| compound | space group | case | theory | result |
|---|---|---|---|---|
| Fm3̄m VN (100) on top of P4₂/mnm Ti₂N (210) | - | - | r²SCAN+rVV10 | work of separation W_sep 3.91 J m⁻²; minimum distance across the interface d_min 1.98 Å; contact potential difference V_CPD -0.295 eV |
| Ag₂HgSnS₄ | Ama2 | - | SevenNet-l3i5 (machine-learned potential) | Voigt–Reuss–Hill shear modulus 13.31 GPa; Hill-averaged Young's modulus 36.64 GPa; polycrystalline Poisson's ratio ν (Hill average) 0.376; longitudinal wave speed cL in a polycrystal 3.530 km/s; isotropic aggregate VS 1.574 km/s; Debye temperature from elastic constants 179.4 K |
| TaAu | P4/nmm | 4 + 4 superlattice | DFT-PBEsol | phonon-limited in-plane resistivity ρab at 300 K 22.49 μΩ·cm; ρph(300 K) along c 34.40 μΩ·cm; electron-phonon mass enhancement parameter λ 0.390; electron mean free path λ (300 K) 5.766 nm |
| BeGa₂GeN₄ | Pmn2₁ | temperature: 300, mass of: Be, mass: 24.3 | Boltzmann equation in r²SCAN, with Be's mass set to 24.3 | share of κ_lat due to interband phonon tunnelling at 300 K (r2SCAN, Boltzmann equation, mass substitution on one element) 0.24 %; relative weight of four-phonon processes in the scattering of heat-conducting phonons at 300 K after changing the mass of one atomic species (r2SCAN Boltzmann transport) 2.0 %; κ-weighted median phonon MFP at 300 K with mass substitution on one element (Boltzmann transport, r2SCAN meta-GGA) 437.7 nm; r2SCAN phonon thermal conductivity in the a direction at 300 K from Boltzmann transport theory with one element's mass artificially altered 62.05 W/mK; b-axis lattice thermal conductivity at 300 K (BTE, r2SCAN) with the atomic mass of one element changed 72.10 W/mK; phonon thermal conductivity in the c direction at 300 K from the BTE with r2SCAN force constants and one element assigned a different mass 76.66 W/mK |